| crystal | symmetry | method | calculated Eg^dir − Eg (DD-RSH-CAM) [eV] |
|---|---|---|---|
| tin oxalate | C2/c | DD-RSH-CAM with spin-orbit coupling | 0.06 |
| zinc-blende cadmium(II) telluride | - | DD-RSH-CAM with spin-orbit coupling | 0.00 |